Zn3Al [Pm-3m] by HSE06 -> lowest ω_opt(Γ) (< 0 if imaginary) 104.5 cm^-1
Hf3MoRu2 [#123] by PBEsol -> lowest ω_opt(Γ) (< 0 if imaginary) 75.79 cm^-1
HfTiVN3 [#156], (0001) biaxial strain, ε = -0.8% by r2SCAN -> lowest ω_opt(Γ) (< 0 if imaginary) 137.8 cm^-1
Sc2HfIr2 [#164], +2.25% [11-20] uniaxial strain by HSE06 -> lowest ω_opt(Γ) (< 0 if imaginary) 120.4 cm^-1